First-principles data

Calculations on Zr₂O in P3̄1m, trigonal (spin-orbit: if heavy) with r2SCAN yield a ρ(300 K) for 8 nm × 8 nm wire (r2SCAN, SOC-corrected where applicable) of 40.6 micro-ohm cm.
With r2SCAN, we obtain for La₂GeAs in Cmcm, orthorhombic a ρ(300 K) for 8 nm × 8 nm wire (r2SCAN, SOC-corrected where applicable) of 86.8 micro-ohm cm, a Drude momentum relaxation time of electrons at room temperature in r2SCAN, with any spin-orbit coupling correction included of 11.0 fs, a Ziman resistivity ρe-ph at T = 77 K (r²SCAN plus SOC correction, if any) of 17.32 micro-ohm cm, a plasma frequency (r2SCAN, with any SOC correction) of 2.24 eV, a (1/ρ)(dρ/dT) of the phonon-limited resistivity at room temperature in r2SCAN with any SOC correction of 0.348 % per K and a ρ_max/ρ_min over crystal directions of 2.01.
Calculations on KNi₂In₉ in P6/mmm, hexagonal (spin-orbit: if heavy) with r2SCAN yield a ρ(300 K) for 8 nm × 8 nm wire (r2SCAN, SOC-corrected where applicable) of 29.3 micro-ohm cm.
Calculations on ScAg2 in I4/mmm with r2SCAN yield a ρ(300 K) for 8 nm × 8 nm wire (r2SCAN, SOC-corrected where applicable) of 22.8 micro-ohm cm, a τ_Drude(300 K) of 27.1 fs, a Ziman resistivity ρe-ph at T = 77 K (r²SCAN plus SOC correction, if any) of 1.56 micro-ohm cm, a r2SCAN plasma frequency of 4.43 eV, a (1/ρ)(dρ/dT) of the phonon-limited resistivity at room temperature in r2SCAN with any SOC correction of 0.359 % per K and a ρ_max/ρ_min over directions (r2SCAN, SOC-corrected where applicable) of 1.09.